DFT results

Calculations on Fe5VSc2B2 (space group P4/mbm, No. 127) with DFT (r2SCAN) yield a formation energy of -0.19 eV per atom. Calculations on La on Ba's site in CaAl2Si2-type BaMg2As2 (space group P-3m1) (in the growth that favours it most) with r2SCAN+rVV10 with HSE06 band edges yield a formation energy with Fermi level in mid gap of -0.43 eV.